Computed values

r2SCAN+rVV10 with HSE06 band edges gives Pm-3m BaMoO3(110) on Pca21 ZrO2(110) (remark: this method failed a lab check: a barrier's change between two metals on one substrate) an electron injection barrier of 1.81 eV and a hole injection barrier of 3.69 eV.
r2SCAN+rVV10 with HSE06 band edges gives the NiAl(110)–Sc₂O₃(110) (bixbyite type) interface an electron injection barrier of 2.04 eV.
r2SCAN+rVV10 with HSE06 band edges gives Cu₂GeTe₃(010) on ZnP₂(001) (remark: this method failed a lab check: a barrier's change between two metals on one substrate) an electron injection barrier of 1.38 eV and a hole injection barrier of 0.74 eV.
r2SCAN with HSE06 band edges gives the Si(100)–ScSi interface, with Pd segregated at the interface (remark: this method failed its lab check) an electron injection barrier of 0.50 eV and a hole injection barrier of 0.62 eV.